[r2SCAN meta-GGA] Ni₃RhSi₄ [P2₁/m], (0 1 2) slab, NSP calculation: work function = 4.66 eV
[HSE06 with spin–orbit coupling] BaCaAs₂O₇ [P1̄], hole carriers (remark: The holes are so heavy that they may hop rather than move in bands, which the calculation assumes): highest power factor over relaxation time (300 K) = 7.2 ×10¹⁰ W/(m K² s), highest power factor over relaxation time (600 K) = 7.9 ×10¹⁰ W/(m K² s), highest power factor over relaxation time (900 K) = 7.9 ×10¹⁰ W/(m K² s)
[r²SCAN+U] RbK2VF5 [Immm]: mean Bader basin volume (Rb) = 26.1 Å³, mean Bader basin volume (K) = 19.1 Å³, mean Bader basin volume (V) = 9.9 Å³, mean Bader basin volume (F) = 15.7 Å³
[r2SCAN meta-GGA] Sc₄NiIn₁₂ [Im3̄m]: unscreened plasma energy of free electrons = 3.07 eV, lowest plasmon = 12.20 eV, plasmonic quality −ε1/ε2 at 633 nm = 0.27, sunlight absorbed by an opaque piece = 34 %, daylight through a 10 nm film = 17 %, mean interband ε2 from 800 to 2500 nm = 58